DFT results

formula & case & theory & surface electron affinity [eV] & observed \\
\hline
2H beta-GaSe & nanosheet, layer count 4 & LDA & 4.19 & GaSe (phase not stated): surface electron affinity = 3.35 eV \\
orthorhombic GeN$_2$Zn (100) surface & 11.0 Å thick & HSE06@PBE & 4.31 & - \\
strontiofluorite (F$_2$Sr) & (111) facet, 6.8 Å thick & HSE06@PBE & 1.21 & - \\
beta-Ga$_2$O$_3$ (001) surface & 11.3 Å thick & LDA & 6.02 & Ga2O3 (C2/m): surface electron affinity = 4 eV (approximate) \\